Compound, Symmetry, Theory, Result
Al4As3Sb, Amm2, SCAN, cell volume V (16 atoms) 390.0 Å³
intermetallic Cs2AgAu, "I41/amd, #141", r²SCAN, unit cell volume (Z = 4) 818.4 Å³
BiTeF, "P3m1, #156", HSE06+D3, cell volume V 77.19 Å³; number of atoms in the cell 3; volume per atom 25.73 Å³
KGd3S4F2, P-3m1, r2SCAN+rVV10, conventional cell volume 224.2 Å³; number of formula units Z 1